DFT results

Calculations on SrCdF4 (P4/mmm) with PW91 yield a unit cell volume of 90.34 Å³ and a number of atoms in the cell of 6.
With DFT (LDA), we obtain for tetragonal PbGe7 (P-4m2, no. 115) a unit cell volume of 188.8 Å³ and a number of formula units Z of 1.
With MACE-MPA-0 (machine-learned potential), we obtain for rhombohedral Cu4Ni (R-3m, no. 166) a unit cell volume (hexagonal axes, 15 atoms) of 176.4 Å³.
Calculations on monoclinic potassium lutetium tungstate (KLuW2O8) (C2/c, no. 15) with BLYP yield a unit cell volume (Z = 4) of 666.7 Å³.
With PET-OMAD-S (machine-learned potential), we obtain for tetragonal Ga5P2As2Sb (I-4m2, no. 119) a unit cell volume of 453.4 Å³, a number of formula units Z of 2 and a volume per atom of 22.67 Å³.
Calculations on orthorhombic AgPAsN (I212121, no. 24) with DFT-r2SCAN yield a unit cell volume (16 atoms) of 266.8 Å³.
Calculations on Ba2ZrNbO6 (Fm-3m) with SevenNet-l3i5 (machine-learned potential) yield a unit cell volume (40 atoms) of 594.5 Å³ and a volume per atom of 14.86 Å³.
Calculations on orthorhombic germania (GeO2) (Fddd, no. 70) with DFT-HSE06 yield a unit cell volume (Z = 64) of 2580 Å³ and a volume per atom of 13.44 Å³.
With PBE0, we obtain for orthorhombic lithium thiogermanate (Li4GeS4) (Pnma, no. 62) a unit cell volume of 669.2 Å³, a number of formula units Z of 4 and a volume per atom of 18.59 Å³.
Calculations on Ba4Se3Br (I4/mmm) with r²SCAN+rVV10 yield a unit cell volume of 569.4 Å³ and a number of atoms in the cell of 16.
With PET-MAD-S 1.6 (machine-learned potential), we obtain for hexagonal indium phosphide (InP) (P-6m2, no. 187) a unit cell volume of 43.20 Å³ and a number of formula units Z of 1.
With DFT-r2SCAN, we obtain for tetragonal ZnCdS2 (I-42d, no. 122) a unit cell volume of 356.3 Å³, a number of formula units Z of 4 and a volume per atom of 22.27 Å³.
With DFT-PBEsol, we obtain for tetragonal NbHfCa2Se6 (P4/mmm, no. 123) a unit cell volume (10 atoms) of 260.2 Å³ and a volume per atom of 26.02 Å³.
Calculations on triclinic ThLaCaB3N6 (P-1, no. 2) with r²SCAN+rVV10 yield a unit cell volume of 290.2 Å³ and a number of formula units Z of 2.
Calculations on monoclinic SnTiHf2S4Se4 (C2/m, no. 12) with r²SCAN+rVV10 yield a unit cell volume of 557.2 Å³ and a number of atoms in the cell of 24.
Calculations on Cu2GeSe3 (Cmc21) with r²SCAN+D3(BJ)-ATM yield a unit cell volume (Z = 4) of 510.5 Å³.